Simulation summary

| Crystal | Symmetry | Method | Remark | Result |
|---|---|---|---|---|
| largely disordered LaPt on amorphous ZrO2 with 7 O/nm² between them | - | r2SCAN with HSE06 band edges | a learned potential made the glass; doubtful | hole Schottky barrier 4.268 eV |
| Li2AgPaCl8 | P-1 | r2SCAN+rVV10 | - | atomic volume 25.8 Å³/atom |